Calculations on Li₃LuSc₂Te₆ (P3̄1m) with HSE06 yield a calculated bandgap of 1.37 eV.
Calculations on AgMg₂InSe₄ (I4̄2m) with r2SCAN+rVV10 and r2SCAN (remark: signs depend on the cell's orientation) yield a piezoelectric strain tensor component d14 of -10.2 pC/N and a piezoelectric strain tensor component d36 of -10.5 pC/N.
With r2SCAN, we obtain for Y₂₀Si₁₂C (P2/m) a mean Y Bader volume of 17.7 Å3, a mean Si Bader volume of 34.3 Å3 and a mean C Bader volume of 22.0 Å3.
With HSE06 with spin–orbit coupling, we obtain for Mg₀.₁₂₅Zn₀.₈₇₅O/ZnO on GaN(101̄0) (remark: this method failed a lab check: barrier for holes) a band offset VBM(Mg₀.₁₂₅Zn₀.₈₇₅O) − VBM(ZnO) of -0.101 eV.
Calculations on Rb₂Sn₂O₃ (Pmmn) with r2SCAN yield a crystal density of 4.65 g/cm^3, a decomposition energy ΔE_d (compound minus competing phases) of -62 meV per atom and a cohesive energy per atom of 3.93 eV per atom.
Calculations on LiTl₂InF₆ (Fm3̄m) with r2SCAN yield a shear modulus of 19 GPa and an elastic modulus (E) of 50 GPa.
Calculations on a Si vacancy in kesterite Ag₂ZnSiSe₄ (growth conditions giving the lowest defect formation energy) with r2SCAN with HSE06 band edges (remark: further charges may be stable) yield a defect formation energy ΔH_D,q (q = -4, E_F = E_V) of 8.52 eV.
Calculations on the Fe₂MoAl (100) surface (Fm3̄m) (terminated by 2 Fe over MoAl) with r2SCAN yield a vacuum work function of 3.67 eV.
With r2SCAN, we obtain for Cr₆SnGe (P3̄m1) (2/2 superlattice) a ΔE_f of 0.39 eV per atom.
With r2SCAN, we obtain for MgTiRhAl (F4̄3m) (evaluated at temperature T = 600 K) a phonon frequency below which 50% of the heat is carried for a grain size of 100 nm of 96 cm-1 and a phonon frequency below which 90% of the heat is carried for a grain size of 100 nm of 232 cm-1.
Calculations on Sm₂PuN₄ (Pbam) with r2SCAN yield a c-axis hole effective mass of 2.4 m₀ and a hole effective mass along the b axis of 35 m₀.
With r2SCAN+rVV10, we obtain for RbLiBa2I6 (R3) a mean Rb Bader volume of 29.1 Å3, a mean Li Bader volume of 4.5 Å3, a mean Ba Bader volume of 30.4 Å3 and a mean I Bader volume of 59.6 Å3.
With r2SCAN, we obtain for Y₂Pt₄ZnSn₃ (P4̄m2) a resistivity–mean free path product along the worst axis of 34.0 ×10⁻¹⁶ Ω m².
Calculations on a neutral C vacancy (next to 6 Nb) in Ti₂WNb₂C₅ (R3m) (40-atom simulation cell) with r2SCAN+SOC yield a D(E) averaged from about 0.4 eV below to about 0.4 eV above E_F of 0.307 states/eV per atom.
With r2SCAN, we obtain for Zn₃SiAs₄ (Pmn2₁) a Zn 3d PDOS at E_F (states/eV/Zn atom) of 0.042, a Si 3p PDOS at E_F (states/eV/Si atom) of 0.079, an As 4s PDOS at E_F (states/eV/As atom) of 0.009 and an As 4p PDOS at E_F (states/eV/As atom) of 0.80.
Calculations on Al2MoO6 (P42/mnm) with r2SCAN yield a cell volume per atom of 9.6 A^3/atom.
Calculations on HfCrSi (P4/nmm) with r2SCAN yield a Hf 5d orbital occupancy per atom of 3.2, a barycentre of the filled part of the Hf 5d band referenced to the Fermi energy of -2.34 eV, a Cr 3d orbital occupancy per atom of 5.0, a barycentre of the filled part of the Cr 3d band referenced to the Fermi energy of -2.32 eV, a Si 3p orbital occupancy per atom of 3.1 and a barycentre of the filled part of the Si 3p band referenced to the Fermi energy of -3.35 eV.
Calculations on Pt₅NiAs (P4/mmm) with SOGGA11 yield a cell volume per atom of 15.5 A^3/atom.
With r2SCAN+D4, we obtain for mercury thioindate (HgIn₂S₄) (Fd3̄m) a calculated bandgap of 0.99 eV. In the lab, HgIn2S4 (Fd-3m) shows a band gap of 2.0 eV (spinel, 300 K, direct, optical).
Calculations on RbCl2F7 (P-1) with r2SCAN yield a ⟨q_Bader⟩(Rb) of 0.94 e, a ⟨q_Bader⟩(Cl) of 1.27 e and a ⟨q_Bader⟩(F) of -0.50 e.
With r2SCAN, we obtain for LiNd₄AgO₈ (Cmmm) a minimum Ag–O interatomic distance of 2.00 Å, a minimum Li–O interatomic distance of 2.02 Å and a minimum Nd–O interatomic distance of 2.35 Å.
With r2SCAN+rVV10 with HSE06 band edges, we obtain for V₃B₄(110) on a Sc₂Si₂O₇(010) substrate (remark: this method failed a lab check: a barrier's change between two metals on one substrate) an n-type Schottky barrier of 2.12 eV and a p-type Schottky barrier of 4.26 eV.
Calculations on CsLi₂TeCl (I4mm) with HSE06 yield a calculated minimum direct band gap of 3.59 eV, a calculated electronic band gap E_g with SOC included of 3.34 eV and a calculated minimum direct band gap with spin-orbit coupling of 3.34 eV.
With TPSS, we obtain for V₂Ru₃ (I4/mmm) a calculated bandgap of 0.00 eV.